Simulation summary

According to HSE06 + spin-orbit coupling, hole carriers in SnMg2SiP4 (#82) has a Seebeck coefficient at 900 K (doping 1e+18 per cm³) of 764 μV/K, a Seebeck coefficient at 900 K (doping 1e+19 per cm³) of 565 μV/K, a Seebeck coefficient at 900 K (doping 1e+20 per cm³) of 369 μV/K and a Seebeck coefficient at 900 K (doping 1e+21 per cm³) of 184 μV/K.

At the HSE06 + spin-orbit coupling level, hole carriers in RhNb3P6O24 (#146) (remark: The holes are so heavy that they may hop rather than move in bands, which the calculation assumes) shows a Seebeck coefficient at 900 K (doping 1e+18 per cm³) of 802 μV/K, a Seebeck coefficient at 900 K (doping 1e+19 per cm³) of 604 μV/K and a Seebeck coefficient at 900 K (doping 1e+20 per cm³) of 406 μV/K.

According to HSE06 + spin-orbit coupling, hole carriers in platinic sulfate (#12) (remark: The holes are so heavy that they may hop rather than move in bands, which the calculation assumes) has a Seebeck coefficient at 900 K (doping 1e+18 per cm³) of 821 μV/K, a Seebeck coefficient at 900 K (doping 1e+19 per cm³) of 623 μV/K, a Seebeck coefficient at 900 K (doping 1e+20 per cm³) of 424 μV/K and a Seebeck coefficient at 900 K (doping 1e+21 per cm³) of 221 μV/K.

At the HSE06 + spin-orbit coupling level, electrons in Sr(BF4)2 (P-3m1) shows a Seebeck coefficient at 900 K (doping 1e+18 per cm³) of -591 μV/K, a Seebeck coefficient at 900 K (doping 1e+19 per cm³) of -394 μV/K, a Seebeck coefficient at 900 K (doping 1e+20 per cm³) of -204 μV/K and a Seebeck coefficient at 900 K (doping 1e+21 per cm³) of -68 μV/K.

According to r2SCAN + spin-orbit coupling, hole carriers in chalcopyrite AlGaAs2 has a Seebeck coefficient at 900 K (doping 1e+18 per cm³) of 654 μV/K, a Seebeck coefficient at 900 K (doping 1e+19 per cm³) of 457 μV/K, a Seebeck coefficient at 900 K (doping 1e+20 per cm³) of 268 μV/K and a Seebeck coefficient at 900 K (doping 1e+21 per cm³) of 121 μV/K.

At the HSE06 + spin-orbit coupling level, hole carriers in HfRuIrAl intermetallic (#216) shows a Seebeck coefficient at 900 K (doping 1e+18 per cm³) of 57 μV/K, a Seebeck coefficient at 900 K (doping 1e+19 per cm³) of 205 μV/K and a Seebeck coefficient at 900 K (doping 1e+20 per cm³) of 146 μV/K.

At the HSE06 + spin-orbit coupling level, hole carriers in Ca2CrN3 (calcium chromium nitride) (#2) shows a Seebeck coefficient at 900 K (doping 1e+18 per cm³) of 782 μV/K, a Seebeck coefficient at 900 K (doping 1e+19 per cm³) of 583 μV/K, a Seebeck coefficient at 900 K (doping 1e+20 per cm³) of 385 μV/K and a Seebeck coefficient at 900 K (doping 1e+21 per cm³) of 184 μV/K.

According to r2SCAN + spin-orbit coupling, electrons in TlCdCl3 (Pnma) has a Seebeck coefficient at 900 K (doping 1e+18 per cm³) of -641 μV/K, a Seebeck coefficient at 900 K (doping 1e+19 per cm³) of -443 μV/K, a Seebeck coefficient at 900 K (doping 1e+20 per cm³) of -245 μV/K and a Seebeck coefficient at 900 K (doping 1e+21 per cm³) of -78 μV/K.